Simulation summary

| Formula | Symmetry | System | Functional | Remark | Result |
|---|---|---|---|---|---|
| RbLiPbF6 | P312 | - | HSE | doubtful | hole conductivity effective mass (directional harmonic mean) 6.095 m_e |
| Mg₂ZnSe₂S | Cmc2₁ | substitutional F impurity at the S site | r2SCAN with HSE06 band edges | - | (-/+) transition level above the valence band 2.66 eV; (-/+) transition level below the conduction band 0.87 eV |